First-principles data

According to r²SCAN+rVV10, AgBiSnSe3 (P21/m) has a pressure coefficient of the band gap dE_g/dP of -2.8 meV/GPa, a computed dE_g/d ln V of 0.08 eV, a computed dE_g^dir/d ln V of 0.23 eV and a hydrostatic bulk modulus of 30.4 GPa.
At the r²SCAN+U level, SrYCoO₄ (No. 107) shows a pressure coefficient of the band gap dE_g/dP of 4.4 meV/GPa, a computed dE_g/d ln V of -0.76 eV, a computed dE_g^dir/d ln V of -2.99 eV and a hydrostatic bulk modulus of 171 GPa.
At the r²SCAN+U level, Rb₂Co₂O₃ (No. 62) shows a pressure coefficient of the band gap dE_g/dP of 5.1 meV/GPa, a computed dE_g/d ln V of -0.18 eV, a computed dE_g^dir/d ln V of -0.18 eV, a d ln M/d ln V of 0.12 and a hydrostatic bulk modulus of 35.2 GPa.
At the DFT (r2SCAN) level, LaY3Al4O12 (R32) shows a pressure coefficient of the band gap dE_g/dP of 4.6 meV/GPa, a computed dE_g/d ln V of -0.96 eV and a hydrostatic bulk modulus of 208 GPa.
According to r²SCAN+U, BaSr3Co4O12 (P1) has a pressure coefficient of the band gap dE_g/dP of -17.9 meV/GPa, a computed dE_g/d ln V of 1.55 eV, a computed dE_g^dir/d ln V of 1.53 eV, a d ln M/d ln V of 0.62 and a hydrostatic bulk modulus of 86.8 GPa.
At the r²SCAN+U level, GdNi₂O₄ (No. 15) shows a pressure coefficient of the band gap dE_g/dP of -19.2 meV/GPa, a computed dE_g/d ln V of 3.02 eV, a computed dE_g^dir/d ln V of 3.00 eV, a d ln M/d ln V of 0.11 and a hydrostatic bulk modulus of 157 GPa.
At the r²SCAN+rVV10 level, Ag₂GeTe₂Se (No. 36) shows a pressure coefficient of the band gap dE_g/dP of 33.0 meV/GPa, a computed dE_g/d ln V of -1.59 eV, a computed dE_g^dir/d ln V of -1.62 eV and a hydrostatic bulk modulus of 48.1 GPa.
At the r²SCAN+U level, BiMn₂InO₆ (No. 146) shows a pressure coefficient of the band gap dE_g/dP of -21.5 meV/GPa, a computed dE_g/d ln V of 2.96 eV, a computed dE_g^dir/d ln V of 3.60 eV, a d ln M/d ln V of 0.17 and a hydrostatic bulk modulus of 137 GPa.
At the DFT (r2SCAN) level, Mn₂P₂S₇ (No. 5) shows a pressure coefficient of the band gap dE_g/dP of -23.3 meV/GPa, a computed dE_g/d ln V of 0.59 eV, a d ln M/d ln V of 0.07 and a hydrostatic bulk modulus of 25.2 GPa.
According to r²SCAN+rVV10, SCl2 (P212121) has a pressure coefficient of the band gap dE_g/dP of -10.0 meV/GPa, a computed dE_g/d ln V of 0.11 eV, a computed dE_g^dir/d ln V of 0.12 eV and a hydrostatic bulk modulus of 11.3 GPa.
At the DFT (r2SCAN) level, BaIn₂O₄ (No. 227) shows a pressure coefficient of the band gap dE_g/dP of 39.5 meV/GPa, a computed dE_g/d ln V of -4.80 eV, a computed dE_g^dir/d ln V of -5.28 eV and a hydrostatic bulk modulus of 121 GPa.
At the DFT (r2SCAN) level, SrTaAsO₆ (No. 149) shows a pressure coefficient of the band gap dE_g/dP of 19.7 meV/GPa, a computed dE_g/d ln V of -1.96 eV, a computed dE_g^dir/d ln V of -1.13 eV and a hydrostatic bulk modulus of 99.3 GPa.
At the DFT (r2SCAN) level, AuScSnS₃ (No. 62) shows a pressure coefficient of the band gap dE_g/dP of -78.2 meV/GPa, a computed dE_g/d ln V of 4.04 eV, a computed dE_g^dir/d ln V of 3.31 eV and a hydrostatic bulk modulus of 51.7 GPa.
At the DFT (r2SCAN) level, NaCaGeO₃(OH) (No. 4) shows a pressure coefficient of the band gap dE_g/dP of 58.5 meV/GPa, a computed dE_g/d ln V of -4.77 eV, a computed dE_g^dir/d ln V of -4.97 eV and a hydrostatic bulk modulus of 81.6 GPa.
According to DFT (r2SCAN), Na₂CaV₄O₁₂ (No. 125) has a pressure coefficient of the band gap dE_g/dP of -6.5 meV/GPa, a computed dE_g/d ln V of 0.32 eV, a computed dE_g^dir/d ln V of 0.32 eV and a hydrostatic bulk modulus of 49.1 GPa.
According to r²SCAN+rVV10, C₄H₇KO₆ (No. 9) has a pressure coefficient of the band gap dE_g/dP of 10.2 meV/GPa, a computed dE_g/d ln V of -0.26 eV, a computed dE_g^dir/d ln V of -0.33 eV and a hydrostatic bulk modulus of 25.8 GPa.
At the DFT (r2SCAN) level, Y6CrSi2S14 (P1) shows a pressure coefficient of the band gap dE_g/dP of -26.9 meV/GPa, a computed dE_g/d ln V of 1.91 eV, a computed dE_g^dir/d ln V of 1.52 eV, a d ln M/d ln V of 0.08 and a hydrostatic bulk modulus of 70.9 GPa.
At the r²SCAN+rVV10 level, Al(OH)₂Br·2H₂O (No. 15) shows a pressure coefficient of the band gap dE_g/dP of 101 meV/GPa, a computed dE_g/d ln V of -2.35 eV and a hydrostatic bulk modulus of 23.2 GPa.
At the DFT (r2SCAN) level, Zn₂Se₃O₈ (No. 15) shows a pressure coefficient of the band gap dE_g/dP of -49.1 meV/GPa, a computed dE_g/d ln V of 1.83 eV, a computed dE_g^dir/d ln V of 0.99 eV and a hydrostatic bulk modulus of 37.4 GPa.
According to DFT (r2SCAN), Sr₂BiAuO₆ (No. 12) has a pressure coefficient of the band gap dE_g/dP of 46.6 meV/GPa, a computed dE_g/d ln V of -4.55 eV, a computed dE_g^dir/d ln V of -3.51 eV and a hydrostatic bulk modulus of 97.7 GPa.
According to r²SCAN+rVV10, Sr8AuP5 (I-4) has a pressure coefficient of the band gap dE_g/dP of -13.1 meV/GPa, a computed dE_g/d ln V of 0.55 eV, a computed dE_g^dir/d ln V of 0.47 eV and a hydrostatic bulk modulus of 41.9 GPa.
According to r²SCAN+rVV10, germanium monoxide (GeO) (No. 31) has a pressure coefficient of the band gap dE_g/dP of -169 meV/GPa, a computed dE_g/d ln V of 4.35 eV, a computed dE_g^dir/d ln V of 1.06 eV and a hydrostatic bulk modulus of 25.8 GPa.
At the DFT (r2SCAN) level, Ba₄RhIr₂O₁₀ (No. 36) shows a pressure coefficient of the band gap dE_g/dP of 3.1 meV/GPa, a computed dE_g/d ln V of -0.33 eV, a computed dE_g^dir/d ln V of -0.82 eV, a d ln M/d ln V of 0.43 and a hydrostatic bulk modulus of 105 GPa.
According to DFT (r2SCAN), Mg₃Al₂N₄ (No. 15) has a pressure coefficient of the band gap dE_g/dP of 49.4 meV/GPa, a computed dE_g/d ln V of -6.53 eV, a computed dE_g^dir/d ln V of -6.53 eV and a hydrostatic bulk modulus of 132 GPa.